Computed values

compound & space group & case & theory & result \\
\hline
CsLaSe2 & R-3m & - & PET-OMAD-S (machine-learned potential) & lowest optical-branch frequency at the BZ center (negative for an imaginary mode) 53.89 cm-1; mean phonon thermal conductivity κ$_{ph}$ at a temperature of 300 K 1.628 W/mK; κ$_L$ perpendicular to c at 300 K 1.653 W/mK; c-axis component of the lattice thermal conductivity tensor at 300 K 1.578 W/mK; average lattice thermal conductivity of the isotopically pure crystal at 300 K 1.633 W/mK \\
zinc-blende BAs & - & Ca$_\text{i}$ diffusion, doubly positive & r2SCAN & E$_m$ (3D) 2.30 eV \\
KCuCl2F & I4/mcm & - & r2SCAN+U & EFG V$_{zz}$ (K) 0.63 ×10²¹ V/m²; electric field gradient asymmetry η at the potassium nucleus 0.00; size of the K NMR quadrupolar coupling C$_Q$ 0.924 MHz; highest-frequency K NQR line 0.462 MHz; EFG V$_{zz}$ (Cu) -15.5 ×10²¹ V/m²; electric field gradient asymmetry η at the copper nucleus 0.50 \\
Ca$_3$AlP$_3$ & Pnma & absolute temperature 300 K & r2SCAN & κ$_L$ ∥ a (within one 100 nm grain) 1.6 W/mK; lattice thermal conductivity along the b axis within a single 100 nm grain 4.1 W/mK; intragranular κ$_{lat}$ along the c axis (grain size 100 nm) 1.8 W/mK \\
pyrite FeS2 & Pa-3 & - & r2SCAN & theoretical energy band gap 0.86 eV \\
Ca$_3$SbP & Pmmn & absolute temperature 300 K & r2SCAN+rVV10 & κ$_L$,a 1.6 W/mK; b-direction phonon thermal conductivity k$_{ph}$ 1.6 W/mK; lattice part of the thermal conductivity along c 1.1 W/mK \\
LaSc$_4$Ga$_5$ & P4/mmm & - & r2SCAN & Im ε$_{inter}$ at ħω = 0.5 eV 40; Im ε$_{inter}$ at ħω = 0.75 eV 50; Im ε$_{inter}$ at ħω = 1 eV 40; Im ε$_{inter}$ at ħω = 1.25 eV 38; Im ε$_{inter}$ at ħω = 1.5 eV 33; Im ε$_{inter}$ at ħω = 2 eV 24 \\
GeAs4Te7 & P-3m1 & - & r2SCAN+rVV10 & percent expansion of the a axis for 1% volume expansion 0.13; linear strain along c (%) per 1% increase in volume 0.75 \\
MnCr$_2$Se$_6$ & C2/m & - & r2SCAN+SOC & spin magnetisation 0.48 T \\
ZnB3O7H3 & No. 14 & - & r2SCAN & Pugh's ratio B/G 1.87; speed of sound (longitudinal) 6.19 km/s; v$_t$ 3.46 km/s; average sound speed v$_{avg}$ 3.85 km/s; θ$_D$ 556 K; glass limit of κ$_{lat}$ 1.7 W/mK \\
Ti$_6$C$_5$ & C2/m & - & phonons alone in r2SCAN, at 300 K & electron λ$_{mfp}$ (300 K, r2SCAN) 12.2 nm \\
La$_2$NiPt$_3$Zn$_4$ & P$\bar{4}$m2 & - & r2SCAN & Fermi-level DOS including spin-orbit effects 0.44 per eV per atom; E$_{coh}$ (SOC) 4.09 eV/atom \\
UCoP2 & P4/nmm & - & r2SCAN & magnetisation μ$_{0M}$ 0.47 T; spin polarisation at the Fermi level 70 % \\
Mg2Pt6B & Fm-3m & neutral Mg vacancy & r2SCAN & vacancy-induced Δμ$_{tot}$ 0.00 Bohr magnetons \\
Sr$_2$NF & R$\bar{3}$m & - & r2SCAN & specific heat at constant volume at 298 K 0.438 J g⁻¹ K⁻¹ \\
ZnTeO4 & C2/c & at 300 K & r2SCAN & median heat-carrier MFP 28 nm; median group speed of heat-conducting phonon modes 3.0 km/s; median relaxation time τ of the heat carriers 8.5 ps \\
Cu$_6$AuIn & P$\bar{6}$m2 & - & r2SCAN & elastic modulus c$_{11}$ 192 GPa; elastic modulus c$_{12}$ 130 GPa; elastic modulus c$_{13}$ 101 GPa; elastic modulus c$_{33}$ 235 GPa; elastic modulus c$_{44}$ 36.8 GPa \\
V4Mn3Ir & Pmmm & - & r2SCAN & ΔE$_f$ -0.29 eV/atom \\
Au deposited on β-Ga$_2$O$_3$(100) & - & - & r2SCAN & specific interface energy γ$_i$ 1.43 J/m2 \\
ZnGa$_2$GeP$_4$ (211) surface & I$\bar{4}$2m & - & r2SCAN & surface energy γ 0.98 J/m2 \\
TiN(001)/δ-MoN-structured MoN(0001) & - & - & r2SCAN+rVV10 & work of interfacial separation per unit area 2.41 J/m2; work of adhesion (capped at twice the metal surface energy) 2.41 J/m2; wetting angle 69 °; interfacial separation 1.90 Å \\
Na3NbO4 & C2/m & - & r2SCAN & Nb 4d orbital occupancy per atom 2.6; occupied Nb 4d band center relative to the valence band maximum -2.90 eV; O 2p orbital occupancy per atom 5.0; occupied O 2p band center relative to the valence band maximum -1.44 eV \\
Mn3CrRu4 & Im-3m & - & PBEsol & ΔE$_f$ 0.13 eV/atom \\
BiRuTe & P21/c & - & r2SCAN & energy above hull (E$_{hull}$) 0.0 meV/atom; cohesive energy 3.84 eV/atom; crystallographic density D$_x$ 10.26 g cm⁻³; formation energy per atom including spin-orbit coupling -0.181 eV/atom \\